Calculated properties

According to r²SCAN+rVV10, trigonal germanium dioxide (10-10) covered by calcium carbonate (10-11) has a shortest distance across of 1.81 Å.
According to DFT (r2SCAN), Sn2Ho2O7 (space group Fd-3m, no. 227) has a rms displacement along one axis at 0 K (Ho) of 0.032 Å, a rms displacement along one axis at 0 K (Sn) of 0.028 Å and a rms displacement along one axis at 0 K (O) of 0.054 Å.
At the HSE06 with spin–orbit coupling level, electrons in BaLaGaS4 (space group P21/m) shows a highest power factor over relaxation time (300 K) of 3.3 ×10¹⁰ W/(m K² s), a highest power factor over relaxation time (600 K) of 9.2 ×10¹⁰ W/(m K² s) and a highest power factor over relaxation time (900 K) of 16 ×10¹⁰ W/(m K² s).
At the r²SCAN with HSE06 band edges level, a gallium-site vacancy (V_{Ga}) in AlGaO3 (space group Pna2_1, no. 33) (4a position (0.18, 0.84, 0.19), optimal growth conditions for forming this defect) shows a formation energy with Fermi level in mid gap of 2.61 eV.
According to PET-OMAD-S (machine-learned potential), Al6CuRu2 (space group P-3m1, no. 164) has a bulk modulus of 108 GPa.
According to r²SCAN with spin–orbit coupling, CdAg3Na3Cl8 (space group R-3m, no. 166) has a valence spin splitting of 0.00 meV, a valence spin splitting coefficient α of 0.00 eV Å, a conduction spin splitting of 0.00 meV and a conduction spin splitting coefficient α of 0.00 eV Å.
At the DFT (r2SCAN) level, YOF (space group Pnma, no. 62) shows a density of 5.57 g/cm³, an energy above competing phases of 48 meV/atom and a cohesive energy of 6.77 eV/atom. In the lab, YOF (phase not stated) shows a density of 5.18 g/cm³.
At the r²SCAN+rVV10 level, La4GaTe2Se (space group P2/m) shows a field gradient Vzz (Ga) of 1.34 ×10²¹ V/m², a field gradient's asymmetry (Ga) of 0.60, a quadrupole coupling size (Ga) of 5.53 MHz, a highest NQR line (Ga) of 2.93 MHz, a field gradient Vzz (Se) of -2.09 ×10²¹ V/m² and a field gradient's asymmetry (Se) of 0.01.